- MnFeAl2, film, in (110) orientation,, thickness ~8 Å, Ti replacing the outermost Al atoms: PBEsol+DMFT largest long-lived d-shell local moment in the paramagnetic state 2.166 Bohr magnetons, largest equal-time local magnetic moment of any d shell 2.748 Bohr magnetons